Computed values

RhSn in P213
functional: MS2
unit cell volume (Z = 4): 134.5 Å³
volume per atom: 16.81 Å³